DFT results

## rhombohedral Ba4Au3 [R-3m]
r2SCAN results
V/N: 36.3 Å^3/atom

## rhombohedral Pd6Te5S [R32]
HSE06 results
V/N: 20.5 Å^3/atom

## triclinic SrAl2(SeO3)4 [P-1]
r2SCAN results
effective hole mass at 12 degrees from the direction perpendicular to the a–c plane: 5.6 m_e
effective mass of holes at an angle of 16° to [111]: 8.5 m_e
hole mass 34° off the a-axis: 18 m_e

## monoclinic SrPbCdO2Br2 [Cm], at the lattice parameters of BaPbCdO2Br2
r2SCAN results
calculated Eg^dir: 3.250 eV

## orthorhombic Rb2NaCrOF5 [Fmm2]
r2SCAN+U results
effective mass of holes in the b direction: 6.3 m_e
a-axis hole mass mh,a: 8.6 m_e

## trigonal ordered Ge0.5Si0.5O2 [P3121], temperature: 600, bands: hse06, carriers: electrons, doping: 19
phonons at Γ and the response to a field (r2SCAN) results
DC dielectric constant specified in the AMSET settings: 5.2
effective polar phonon energy: 75 meV

## triclinic Ni(O2)2(SO4)2 [P-1]
r2SCAN+rVV10 results
mean net atomic charge of Ni from Bader analysis: 1.57 e
mean net atomic charge of S from Bader analysis: 3.99 e
mean net atomic charge of O from Bader analysis: -0.80 e

## monoclinic Ta3CS3 [P21/m]
r2SCAN results
density of electronic states at εF: 0.27 per eV per atom

## hexagonal MoP (10-11) deposited on monoclinic As2Se3 (010)
r2SCAN+rVV10 results
minimum distance across the interface d_min: 2.45 Å
interfacial dipole energy: -0.70 eV

## orthorhombic SrZn2GaSn [Imm2]
PBEsol results
electronic density of states near the Fermi level (within about 0.2 eV): 0.238 states/eV per atom
polycrystalline shear modulus in the Voigt-Reuss-Hill approximation: 33.47 GPa
E_VRH: 83.68 GPa
ν_VRH: 0.250
polycrystalline longitudinal sound velocity: 3.990 km/s
transverse elastic wave velocity in the polycrystal: 2.304 km/s

## Sc6GaN7 [I4/mmm]
HSE06 results
calculated energy band gap: 1.04 eV

## Cs2Pb2BrCl5 [Amm2]
r2SCAN+rVV10 results
distance to the convex hull: 18 meV per atom
cohesive energy of the solid: 3.34 eV per atom
mass per unit volume: 4.37 g/cm^3
formation energy per atom including spin-orbit coupling: -1.701 eV per atom

## ZnGeO3 [P21/m]
RPA@r2SCAN results
ΔEf: -1.80 eV per atom

## orthorhombic CuSb2 [Pnnm]
r2SCAN results
ΔEf: 0.09 eV per atom

## rhombohedral GaAl6PAs6 [R3m], neutral P interstitial, supercell size: 42 atoms, reference: pure elements
PBEsol+D3(BJ) results
remark: doubtful: it includes the strain energy of another functional's geometry
defect formation energy: 2.41 eV

## GeNb2O6 [C2/c], electrons
HSE06 + SOC results
max. power factor/τ (T = 300 K): 15 ×10¹⁰ W/(m K² s)
max. power factor/τ (T = 600 K): 22 ×10¹⁰ W/(m K² s)
max. power factor/τ (T = 900 K): 27 ×10¹⁰ W/(m K² s)

## orthorhombic MgNi2H3 [Cmce]
r2SCAN + SOC results
remark: The undoped crystal's own electrons and holes change the coefficient by 10 μV/K or more up to 10²⁰ per cm³ at 300 K, up to 10²¹ at 600 K and up to 10²¹ at 900 K, and the second set's often at heavier doping and lower temperature too. Those values hang on the overlap, and on giving electrons and holes the same relaxation time. r2SCAN can close a real gap
σ/τ (undoped, 300 K): 330 ×10¹⁸ per Ω m s
σ/τ (undoped, 600 K): 330 ×10¹⁸ per Ω m s
σ/τ (undoped, 900 K): 320 ×10¹⁸ per Ω m s

## Pd2TiSb [P4/mmm]
r2SCAN results
worst-axis ρ0λ: 20.6 ×10⁻¹⁶ Ω m²

## Ta3V3Pt2 [Pmm2]
r2SCAN results
mean net atomic charge of Ta from Bader analysis: 0.73 e
mean net atomic charge of V from Bader analysis: 0.77 e
mean net atomic charge of Pt from Bader analysis: -2.24 e

## GeBiTe3 [R-3], +1.5% uniaxial strain along [1-100]
r2SCAN+D3(BJ) results
lowest optical phonon frequency at Γ (imaginary shown as negative): 30.39 cm^-1

## monoclinic Rb2KTl3Cl6 [C2/m]
r2SCAN+rVV10 results
Rb phonon band center: 79 cm^-1
K phonon band center: 114 cm^-1
Tl phonon band center: 42 cm^-1
Cl phonon band center: 113 cm^-1

## tetragonal ScCr2Ge2 [I4/mmm], biaxially strained by -0.5% in the (001) plane
SOGGA results
total magnetic moment per atom: 0.00 μ_B/atom

## tetragonal BaIr2As2(100) slab [I4/mmm], 6.1 Å thick film
PBEsol results
electronic density of states near the Fermi level (within about 0.2 eV): 0.550 states/eV per atom

## cubic TaC (100) deposited on tetragonal BPO4 (100)
r2SCAN+rVV10 results
remark: this method failed a lab check: work of separation
work per unit area to separate the interface into two free surfaces: 0.32 J/m²